{"compound": "C₇H₄AgNO₂S₂", "space_group": "P2₁/c", "method": "r2SCAN+rVV10", "shortest C–H distance [Å]": 1.08, "shortest C–N distance [Å]": 1.32, "first-neighbor distance r(C–C) [Å]": 1.38, "shortest O–S distance [Å]": 1.44, "shortest C–S distance [Å]": 1.70, "shortest Ag–N distance [Å]": 2.20}
{"compound": "ordered CdSn₀.₅Si₀.₅As₂", "space_group": "I-4", "system": "small electron polaron", "method": "r2SCAN+rVV10", "remark": "no self-trapped carrier was found", "self-trapping energy [eV]": 0.00}
{"compound": "InGa₂Al₃As₆", "space_group": "P3m1", "system": "under biaxial strain of +1.5% in the (0001) plane", "method": "HSE06", "lowest q = 0 optical phonon frequency ν_opt (minus sign if imaginary) [cm⁻¹]": 36.59}
{"compound": "C₄H₃RuO₄P", "space_group": "Cc", "method": "rev-vdW-DF2", "remark": "doubtful", "mh* (harmonic average over directions) [m_0]": 8.487}
{"compound": "Cs₂KSmCl₆", "space_group": "Fm-3m", "system": "electron transport", "method": "r2SCAN+SOC", "(PF/τ)_max (300 K) [×10¹⁰ W/(m K² s)]": 14, "(PF/τ)_max (600 K) [×10¹⁰ W/(m K² s)]": 24, "(PF/τ)_max (900 K) [×10¹⁰ W/(m K² s)]": 27}
{"compound": "Rb₄HClBr₂", "space_group": "P2/m", "system": "[001] axis strained by -3%, remaining dimensions unchanged", "method": "HSE06", "lowest q = 0 optical phonon frequency ν_opt (minus sign if imaginary) [cm⁻¹]": 34.43}
{"compound": "ordered Ni₃Ga₀.₅Al₀.₅", "space_group": "P4/mmm", "method": "r²SCAN", "C11 [GPa]": 273, "C12 [GPa]": 168, "C13 [GPa]": 168, "C33 [GPa]": 274, "C44 [GPa]": 144, "C66 [GPa]": 144}
{"compound": "BaZnTe₂O₇", "space_group": "Ama2", "system": "electron transport", "method": "r2SCAN+SOC", "(PF/τ)_max (300 K) [×10¹⁰ W/(m K² s)]": 12, "(PF/τ)_max (600 K) [×10¹⁰ W/(m K² s)]": 20, "(PF/τ)_max (900 K) [×10¹⁰ W/(m K² s)]": 26}
{"compound": "RbNbCl₆", "space_group": "R-3", "system": "8 GPa", "method": "M06-2X", "calculated energy band gap [eV]": 5.77}
{"compound": "LiCdBSe₃", "space_group": "Cc", "method": "r2SCAN+rVV10", "magnetization M [μ_B/atom]": 0.00}
{"compound": "MgO", "system": "uniaxial [001] strain of +1%", "measured": "unstrained MgO (magnesia, Fm-3m): band gap 7.8 eV", "method": "HSE06", "calculated minimum vertical band gap [eV]": 6.511}
{"compound": "Cs₃Sr₂US₆", "space_group": "C2/m", "method": "r2SCAN+rVV10", "electric field gradient Vzz at Sr [×10²¹ V/m²]": 3.46, "EFG asymmetry (Sr)": 0.17, "unsigned quadrupole coupling constant (QCC) of Sr [MHz]": 25.5, "maximum strontium nuclear quadrupole resonance (NQR) frequency [MHz]": 4.24}
{"compound": "C₁₄H₁₂ClCuN₂O₄", "space_group": "C2/c", "method": "r2SCAN+rVV10", "formation energy [eV/atom]": -0.26}
{"compound": "ordered Cs₀.₁₂₅Rb₀.₃₇₅K₀.₅Br", "space_group": "R-3m", "method": "r2SCAN+rVV10 shifted to the HSE06 gap", "direct-transition absorption onset at α = 1 × 10⁴ cm⁻¹ [eV]": 5.57, "calculated absorption threshold measured from the band-gap energy [eV]": 0.02, "direct-transition absorption onset at α = 10 × 10⁴ cm⁻¹ [eV]": 6.36, "α at 589 nm (direct transitions only) [per μm]": 0.00, "maximum theoretical PV efficiency for a 0.5-micrometer-thick absorber (direct absorption only) [%]": 0.0}
{"compound": "4H-SrMnO3", "space_group": "P63/mmc", "method": "r2SCAN+U", "volumetric mass density [g/cc]": 5.42, "decomposition energy ΔEd (compound minus competing phases) [meV/atom]": -30}
{"compound": "AuInSe₂", "space_group": "I-42m", "system": "electron transport", "method": "HSE06+SOC", "Seebeck coefficient at 600 K and a carrier concentration of 1e+18 cm⁻³ [uV/K]": -482, "Seebeck coefficient at 600 K and a carrier concentration of 1e+19 cm⁻³ [uV/K]": -290, "Seebeck coefficient at 600 K and a carrier concentration of 1e+20 cm⁻³ [uV/K]": -146, "Seebeck coefficient at 600 K and a carrier concentration of 1e+21 cm⁻³ [uV/K]": -62}